First-principles data

compound  symmetry  theory  result
Ni (nickel)  Fm-3m  PBEsol  unit cell volume 41.53 Å³; number of atoms in the cell 4
InTi2N MAX phase  -  r2SCAN  cell volume (8 atoms) 114.4 Å³